{"formula": "MnGeF6", "sg": "Fm-3m", "xc": "r²SCAN+U+rVV10", "unit-cell volume (32 atoms) [Å³]": 470.7, "volume per atom [Å³]": 14.71}